Simulation summary

Within r²SCAN, La4As2SbBi (P2/m) (-2.4% uniaxial strain along [100]) is found to have a longest distance from As to its first shell of neighbours of 3.138 Å and a mean transverse strain of 0.713 %.